Calculated properties

SrAlInSnO6 (R3) by DFT-LDA => alloy formation enthalpy from the R-3 parent compounds SrIn2SnO6 and SrAl2SnO6 20.81 meV per atom